- cubic MoNi₄Rh [F-43m, No. 216]: r2SCAN meta-GGA states at the Fermi level 0.85 per eV per atom
- rhombohedral ordered Ba₀.₇₅Ca₀.₂₅Pt₂ [R3m, No. 160]: r2SCAN meta-GGA states at the Fermi level 0.54 per eV per atom
- monoclinic LaRuAl₁₁ [C2/m, No. 12]: r2SCAN meta-GGA states at the Fermi level 0.38 per eV per atom
- orthorhombic Sc₆CuAl₅ [Cmmm, No. 65]: r2SCAN meta-GGA states at the Fermi level 0.51 per eV per atom
- tetragonal LaPdAgSi₂ [I-4m2, No. 119]: r2SCAN meta-GGA states at the Fermi level 0.36 per eV per atom
- La2NiPd3Sb4 [P-4m2]: r2SCAN meta-GGA states at the Fermi level 0.40 per eV per atom
- YMg2Pt [Cmcm]: r2SCAN meta-GGA states at the Fermi level 0.52 per eV per atom
- orthorhombic Sr₂NiSi [Amm2, No. 38]: r2SCAN meta-GGA states at the Fermi level 0.43 per eV per atom
- orthorhombic RhPt₂Cu [Cmmm, No. 65]: r2SCAN meta-GGA states at the Fermi level 0.81 per eV per atom
- pyrite copper disulfide: r2SCAN meta-GGA states at the Fermi level 0.48 per eV per atom
- tetragonal Sr₂Au₄Zn₃Bi [P-4m2, No. 115]: r2SCAN meta-GGA states at the Fermi level 0.40 per eV per atom
- rhombohedral Sc₃Fe₈Zn [R3m, No. 160]: r2SCAN meta-GGA states at the Fermi level 0.51 per eV per atom
- tetragonal Ni₅ZnSb [P4/mmm, No. 123]: r2SCAN meta-GGA states at the Fermi level 0.62 per eV per atom
- tetragonal HfPdPt [I4mm, No. 107]: r2SCAN meta-GGA states at the Fermi level 0.53 per eV per atom
- rhombohedral MgPd₄Ga₂Al [R-3m, No. 166]: r2SCAN meta-GGA states at the Fermi level 0.30 per eV per atom
- Ni7Ge4 [Imm2]: r2SCAN meta-GGA states at the Fermi level 0.52 per eV per atom
- cubic Ca₃MgO [Pm-3m, No. 221]: r2SCAN meta-GGA states at the Fermi level 0.52 per eV per atom
- rhombohedral CaMgAg₄Ga₂ [R-3m, No. 166]: r2SCAN meta-GGA states at the Fermi level 0.32 per eV per atom
- cubic Nb₃Mo₁₃ [Pm-3m, No. 221]: r2SCAN meta-GGA states at the Fermi level 0.52 per eV per atom
- cubic Ca₆In₂O [Fm-3m, No. 225]: r2SCAN meta-GGA states at the Fermi level 0.50 per eV per atom
- L10 silver antimony telluride: r2SCAN+rVV10 states at the Fermi level 0.35 per eV per atom
- triclinic RbCeCuBr₆ [P-1, No. 2]: r2SCAN+rVV10 states at the Fermi level 1.06 per eV per atom
- Sc2Ag2Ga3 [Cmcm]: r2SCAN meta-GGA states at the Fermi level 0.57 per eV per atom
- tetragonal Ca₂Ni₃CuP₄ [P-4m2, No. 115]: r2SCAN meta-GGA states at the Fermi level 0.34 per eV per atom
- rhombohedral Sc₂MgAu₄Ga [R-3m, No. 166]: r2SCAN meta-GGA states at the Fermi level 0.40 per eV per atom
- tetragonal LaZnAl₃ [I4mm, No. 107]: r2SCAN meta-GGA states at the Fermi level 0.27 per eV per atom
- i-MAX Y₂Mo₄Al₃C₃ [C2/c, No. 15]: r2SCAN meta-GGA states at the Fermi level 0.57 per eV per atom
- orthorhombic YCrSi₂ [Cmcm, No. 63]: r2SCAN meta-GGA states at the Fermi level 0.28 per eV per atom
- tetragonal CaFeRhC₂ [I-4m2, No. 119]: r2SCAN meta-GGA states at the Fermi level 0.28 per eV per atom
- monoclinic Ni₅Rh₄Ir [C2/m, No. 12]: r2SCAN meta-GGA states at the Fermi level 1.05 per eV per atom
- Nb3VS8 [R-3m]: r2SCAN+rVV10 states at the Fermi level 0.40 per eV per atom
- tetragonal Ni₅SiTe₂ [I4/mmm, No. 139]: r2SCAN+rVV10 states at the Fermi level 0.50 per eV per atom